{"formula": "ZnCuNiZr", "sg": "F-43m", "case": "at the lattice parameters of TiNiCuZn", "xc": "HISS", "remark": "doubtful: the cells may be in different spin or electronic states, so their differences needn't come from the stated change", "DOS within ~0.2 eV of EF [states/eV per atom]": 0.531}
{"formula": "Sr3Zn2Sn4", "sg": "C2/m", "xc": "PBEsol", "V/N [Å³ per atom]": 27.3}
{"formula": "PdNbTi", "sg": "P-3m1", "xc": "r2SCAN", "unscreened free-carrier plasma energy ħω_p [eV]": 4.31, "minimum unscreened ħω_p over polarizations [eV]": 3.76, "energy of the lowest plasmon mode [eV]": 9.49, "−ε′/ε″ (633 nm)": 0.29, "total solar absorptance of an opaque surface [%]": 33, "visible transmittance T_vis at a film thickness of 10 nm [%]": 14}
{"formula": "BaCa2Ga4", "sg": "Immm", "xc": "r2SCAN", "magnitude of CQ(Ca) [MHz]": 0.775, "Ca NQR frequency ν_NQR (highest line) [MHz]": 0.149}
{"formula": "In3Ti4Hf2N3", "sg": "C2/c", "xc": "r2SCAN", "D(EF) [per eV per atom]": 0.47}
{"formula": "half-Heusler BiPdLa", "xc": "PBE", "bulk modulus K [GPa]": 70}
{"formula": "Al2PdSr", "sg": "Cmcm", "xc": "r2SCAN", "abs. cross section per particle volume (small sphere in water, 400–700 nm) [μm²/μm³]": 27, "abs. cross section per particle volume (small sphere in water, 700–1350 nm) [μm²/μm³]": 6.6}
{"formula": "GaNiO3", "sg": "P6_3/mmc", "case": "biaxially strained by -1% in the (11-20) plane", "xc": "r2SCAN", "lowest Γ-point phonon frequency excluding acoustic modes (imaginary reported as negative) [cm⁻¹]": 61.60}
{"formula": "SiC(110) [F-43m] on a cubic GaN(110) substrate", "xc": "r2SCAN+rVV10 with HSE06 band edges", "band offset VBM(film) − VBM(substrate) [eV]": 0.63, "band offset CBM(film) − CBM(substrate) [eV]": -0.15, "lab value": "the interface of GaN with SiC: valence band offset 0.48 eV (in size, (0001) face, type II, capacitance-voltage); the interface of SiC with GaN: conduction band offset 0.62 eV (in size, on 6H-SiC, type-II)"}
{"formula": "antifluorite Mg2Si", "xc": "WC", "remark": "doubtful: the gap is so narrow that the bands may be crossed or inverted", "computed band-gap energy [eV]": 0.12, "lab value": "band gap 0.77 eV (antifluorite, 0 K)"}
{"formula": "KTlTcCl6", "sg": "P-31c", "xc": "r2SCAN+rVV10 shifted to the HSE06 gap", "n∞": 1.96, "optical permittivity ε_opt": 3.83, "refractive index at 589 nm": 2.08, "double refraction at long wavelengths": 0.018, "optical anisotropy Δn (589 nm)": 0.007, "Abbe number": 7.9}
{"formula": "amorphous Ga2O3-ZnO-SnO2-Al2O3 (28 mol% SnO2, 24.7 mol% Ga2O3 and 8.7 mol% Al2O3, balance ZnO)", "xc": "r2SCAN+rVV10", "remark": "a learned potential made the glass; this method failed its lab check; its conductivities tend to be low", "Allen–Feldman thermal conductivity κAF at 300 K [W/mK]": 0.793, "thermal diffusivity (300 K) [mm²/s]": 0.313}